Within vdW-DF-cx, Zn5SSe4 in I-4 (remark: doubtful: it includes the strain energy of another functional's geometry) is found to have an energy of formation of -0.64 eV per atom.
orthorhombic Cr3W3B4 in Amm2 was studied in DFT-r2SCAN, where its energy of formation equals -0.35 eV per atom.
Within DFT-r2SCAN, tetragonal Sn3InLa12 in P4/mmm is found to have an energy of formation of -0.52 eV per atom.
ZnCd4SeTe4 in Imm2 was studied in DFT-PBEsol, where its energy of formation equals -0.41 eV per atom.
Within DFT (LDA), tetragonal Cu3NiPd4 in P4/mmm is found to have an energy of formation of -0.05 eV per atom.
monoclinic Ir2Ni in Cm was studied in DFT-r2SCAN, where its energy of formation equals 0.06 eV per atom.
Within BLYP, MAX-phase GaTi2N is found to have an energy of formation of -1.11 eV per atom.
monoclinic AlIn3N2SbP in Cm was studied in DFT-PBEsol, where its energy of formation equals 0.01 eV per atom.
Within DFT-r2SCAN, tetragonal In4Sc4Y5 in I4/m is found to have an energy of formation of -0.45 eV per atom.
tetragonal AuMn2Hf3 in P4/mmm was studied in DFT-r2SCAN, where its energy of formation equals -0.20 eV per atom.
Within DFT-r2SCAN, CoSbAs in Pmn21 is found to have an energy of formation of -0.15 eV per atom.
triclinic Mg2As2O5 in P-1 was studied in DFT-r2SCAN, where its energy of formation equals -2.09 eV per atom.
Within r2SCAN+rVV10, monoclinic Si2O3I2 in C2 is found to have an energy of formation of -2.05 eV per atom.
Within RPA, erlichmanite (OsS2) (structure relaxed at the r²SCAN level) is found to have an energy of formation of -0.45 eV per atom. As measured, OsS2 (Pa-3) has a formation enthalpy of -35 kcal/mol, or -0.506 eV/atom (298 K).
Within r2SCAN+rVV10, monoclinic PtPd2Te6 in C2/m is found to have an energy of formation of -0.32 eV per atom.
Within DFT-r2SCAN, rhombohedral BAl6P6Sb in R3m is found to have an energy of formation of -0.45 eV per atom.
Within DFT-r2SCAN, monoclinic Cr2CoTe4 in C2/m is found to have an energy of formation of -0.33 eV per atom.
monoclinic GdK3F6 in P2_1/c was studied in optB88-vdW, where its energy of formation equals -3.50 eV per atom.
Within DFT-r2SCAN, hexagonal Al4Zn2Sr3 in P-6m2 is found to have an energy of formation of -0.25 eV per atom.
Fr2FeS2 in Ibam was studied in r2SCAN+rVV10, where its energy of formation equals -1.06 eV per atom.
Within DFT-r2SCAN, monoclinic SnSrSi in C2/m is found to have an energy of formation of -0.47 eV per atom.
Within DFT-r2SCAN, rhombohedral Al4PtRu2Ni in R-3m is found to have an energy of formation of -0.85 eV per atom.
Within DFT-r2SCAN, monoclinic Mg2Rb2O3 in P2_1/c is found to have an energy of formation of -2.09 eV per atom.
triclinic Hf7AuO16 in P1 was studied in DFT-r2SCAN, where its energy of formation equals -3.25 eV per atom.
Dy3RuGa3 in C2/m was studied in DFT-r2SCAN, where its energy of formation equals -0.69 eV per atom.
Li4CaMg2Ge2N6 in P-1 was studied in DFT-r2SCAN, where its energy of formation equals -0.71 eV per atom.
Within PET-OMat-S (machine-learned potential), Ni2MoGe2Si4 in C222 is found to have an energy of formation of 0.05 eV per atom.
Sc3HfZn4 in P4/mmm was studied in DFT-r2SCAN, where its energy of formation equals -0.37 eV per atom.
Within LAK, monoclinic Al2Be11Si11P24 in C2 is found to have an energy of formation of -0.45 eV per atom.
Within DFT-r2SCAN, hexagonal GaInPt2Mg4 in P-6m2 is found to have an energy of formation of -0.64 eV per atom.
Within DFT-r2SCAN, rhombohedral AgAu in R-3m is found to have an energy of formation of -0.06 eV per atom. In the lab, Ag0.5Au0.5 (alloy, Fm-3m) shows a formation enthalpy of -0.95 kcal/mol (solid solution).
Within PBE+D3, half-Heusler SnCoTi is found to have an energy of formation of -0.33 eV per atom.